Computed values

cesium sodium mercury telluride (CsNaHgTe₂) (I-4m2) by r2SCAN with spin–orbit coupling → valence split off energy 0.75 eV, valence spin splitting 1 meV, valence spin splitting coefficient α 0.09 eV Å, conduction spin splitting 4 meV, conduction spin splitting coefficient α 0.31 eV Å
LaCsSeS (R3m) by r2SCAN with spin–orbit coupling → valence split off energy 0.28 eV, valence spin splitting 0.00 meV, conduction spin splitting 0.00 meV